r²SCAN+rVV10 predicts that LiAgTcBr6 (P-31c) has a Curie Weiss temperature of -55 K. r²SCAN+U gives Sr(VO)2(PO4)2 (Fdd2) a Curie Weiss temperature of 6.4 K. r2SCAN predicts that Sc3Zr2In3 (Immm) has a Curie Weiss temperature of 1.6 K. r²SCAN+U predicts that Na2MnGeF6 (R3) has a Curie Weiss temperature of -0.21 K. Measurements on Fe3F8(H2O)2 (C2/m) find a Curie-Weiss temperature of -240 K (magnetic susceptibility). r²SCAN+U predicts that Fe3F8·2H2O (P-1) has a Curie Weiss temperature of -382 K. r2SCAN gives Cs2TcF6 (P-3m1) a Curie Weiss temperature of -2.5 K.